Calculated properties

Cs4FeO3 (P-1); r²SCAN+U+rVV10 shifted to the HSE06 gap; calculated onset above band gap: 0.23 eV; onset of direct absorption at 10 per μm: 3.29 eV; direct absorption at 589 nm: 0.00 per μm; efficiency of an ideal solar cell 0.5 μm thick by direct absorption: 8.0 %
Pm2TbIn3Se6 (C2/m); r²SCAN+rVV10 shifted to the HSE06 gap (remark: 4f levels left out); calculated onset above band gap: 0.99 eV; onset of direct absorption at 10 per μm: 2.84 eV; direct absorption at 589 nm: 2.3 per μm; efficiency of an ideal solar cell 0.5 μm thick by direct absorption: 9.2 %
Tl2MnUCl8 (P2/m); r²SCAN+U+rVV10 shifted to the HSE06 gap; calculated onset above band gap: 0.71 eV; onset of direct absorption at 10 per μm: 4.91 eV; direct absorption at 589 nm: 0.00 per μm; efficiency of an ideal solar cell 0.5 μm thick by direct absorption: 3.3 %
Na2PrErTe4 (P2/m); r²SCAN+rVV10 shifted to the HSE06 gap (remark: 4f levels left out); calculated onset above band gap: 0.83 eV; onset of direct absorption at 10 per μm: 2.80 eV; direct absorption at 589 nm: 0.30 per μm; efficiency of an ideal solar cell 0.5 μm thick by direct absorption: 12.1 %
Li5V2N5 (C2/m); r²SCAN shifted to the HSE06 gap; calculated onset above band gap: 0.40 eV; onset of direct absorption at 10 per μm: 2.94 eV; direct absorption at 589 nm: 0.00 per μm; efficiency of an ideal solar cell 0.5 μm thick by direct absorption: 6.7 %
Li2OsO4 (P-1); r²SCAN shifted to the HSE06 gap; calculated onset above band gap: 0.07 eV; onset of direct absorption at 10 per μm: 2.20 eV; direct absorption at 589 nm: 2.6 per μm; efficiency of an ideal solar cell 0.5 μm thick by direct absorption: 21.8 %
Cs2Pt3US6 (Fmmm); r²SCAN+rVV10 shifted to the HSE06 gap; calculated onset above band gap: 0.06 eV; onset of direct absorption at 10 per μm: 3.37 eV; direct absorption at 589 nm: 0.00 per μm; efficiency of an ideal solar cell 0.5 μm thick by direct absorption: 15.2 %
C6H2KN3O7 (P2_1/m); r²SCAN+rVV10 shifted to the HSE06 gap; calculated onset above band gap: 0.02 eV; onset of direct absorption at 10 per μm: 2.74 eV; direct absorption at 589 nm: 0.00 per μm; efficiency of an ideal solar cell 0.5 μm thick by direct absorption: 9.3 %
TlNi2S3 (R-3m); r²SCAN shifted to the HSE06 gap; calculated onset above band gap: 0.10 eV; onset of direct absorption at 10 per μm: 1.64 eV; direct absorption at 589 nm: 41 per μm; efficiency of an ideal solar cell 0.5 μm thick by direct absorption: 30.3 %
Ba3Ac2UAs6 (C2/m); r²SCAN+rVV10 shifted to the HSE06 gap; calculated onset above band gap: 0.09 eV; onset of direct absorption at 10 per μm: 1.51 eV; direct absorption at 589 nm: 39 per μm; efficiency of an ideal solar cell 0.5 μm thick by direct absorption: 29.2 %
Cs3NpSe4 (Cmmm); r²SCAN+rVV10 shifted to the HSE06 gap; calculated onset above band gap: 0.16 eV; onset of direct absorption at 10 per μm: 1.52 eV; direct absorption at 589 nm: 9.6 per μm; efficiency of an ideal solar cell 0.5 μm thick by direct absorption: 27.4 %
Tl3Dy3PaS8 (R-3m); r²SCAN+rVV10 shifted to the HSE06 gap (remark: 4f levels left out); calculated onset above band gap: 0.44 eV; onset of direct absorption at 10 per μm: 4.68 eV; direct absorption at 589 nm: 0.54 per μm; efficiency of an ideal solar cell 0.5 μm thick by direct absorption: 13.7 %
Tl3LaEr2Te6 (C2/m); r²SCAN+rVV10 shifted to the HSE06 gap (remark: 4f levels left out); calculated onset above band gap: 1.26 eV; onset of direct absorption at 10 per μm: 2.87 eV; direct absorption at 589 nm: 0.050 per μm; efficiency of an ideal solar cell 0.5 μm thick by direct absorption: 6.2 %
Cs2Ce2TeS3 (P3m1); r²SCAN+rVV10 shifted to the HSE06 gap; calculated onset above band gap: 0.65 eV; onset of direct absorption at 10 per μm: 4.21 eV; direct absorption at 589 nm: 0.00 per μm; efficiency of an ideal solar cell 0.5 μm thick by direct absorption: 5.5 %
Fr2LiPd3F12 (R-3m); r²SCAN shifted to the HSE06 gap; calculated onset above band gap: 0.21 eV; onset of direct absorption at 10 per μm: 2.56 eV; direct absorption at 589 nm: 0.00 per μm; efficiency of an ideal solar cell 0.5 μm thick by direct absorption: 14.5 %
AgMoBrCl6 (P1); r²SCAN+rVV10 shifted to the HSE06 gap; calculated onset above band gap: 0.11 eV; onset of direct absorption at 10 per μm: 1.02 eV; efficiency of an ideal solar cell 0.5 μm thick by direct absorption: 24.0 %